DFT results

C12H12O3 (P-1) | r2SCAN+rVV10 shifted to the HSE06 gap | direct optical absorption onset E_onset at 1 μm⁻¹ 3.15 eV | theoretical excess of the optical onset over the energy gap 0.13 eV | direct optical absorption onset E_onset at 10 μm⁻¹ 3.39 eV | linear absorption coefficient (direct transitions, 589 nm) 0.00 per μm | theoretical maximum power conversion efficiency of a 0.5 μm thick solar cell from direct absorption 3.0 %
Ta2Rh2InSb (I-42d) | r²SCAN | indium 5p occupation number per atom 2.5 | centre of gravity of the occupied In 5p states with respect to the top of the valence band -2.29 eV | antimony 5s occupation number per atom 1.5 | centre of gravity of the occupied Sb 5s states with respect to the top of the valence band -10.37 eV | antimony 5p occupation number per atom 3.5 | centre of gravity of the occupied Sb 5p states with respect to the top of the valence band -3.84 eV
open-framework Si (Si24) (Cmcm), +0.8% uniaxial strain along [010] | PBEsol | strain energy 0.739 meV per atom | uniaxial stress (tension positive) 1.405 GPa
Sr3IrO6 (P2_1/c), (10-1) surface, O-terminated, with O beneath, from the bulk band edges | HSE06 | surface ionization potential (IP) 6.08 eV
CuAl0.893B0.107Se2 (I-42d), random solid solution | r²SCAN | alloy mixing energy E_mix 9.6 meV per atom | ΔH_mix/[x(1 − x)] 0.400 eV per shared site | ρ 4.86 g/cm^3 | unit-cell volume increase over the Vegard value 0.0 %
B24C3O2 (Cm) | r2SCAN+rVV10 | rigidity modulus 213 GPa | Young's modulus E 495 GPa
BaAuAl2Ge (I4mm) | r²SCAN | volume-normalised absorption cross-section of a small spherical particle in water over 400–700 nm 12 μm²/μm³ | volume-normalised absorption cross-section of a small spherical particle in water over 700–1350 nm 7.2 μm²/μm³
Zr5Fe2 (C2/c) | r²SCAN | largest magnetic moment from the spin density integrated over an atomic sphere 0.94 Bohr magnetons | min E(other magnetic orders) − min E(altermagnetic orders) -2.4 meV per magnetic atom
CH8AsN3O4 (P2_1/c) | HSE06 | theoretical band-gap energy 5.74 eV
TiTaC2 (R-3m) | PBEsol + spin-orbit coupling | energy below which phonons contribute half of the electrical resistivity at 77 K 18 meV
SmNiGe3 (Cmmm) | r²SCAN | interband contribution to ε2 at 3 eV 15 | interband contribution to ε2 at 5 eV 11
Rb2PaTiTe6 (Fm-3m) | r2SCAN+rVV10 | atomic volume 36.2 Å3/atom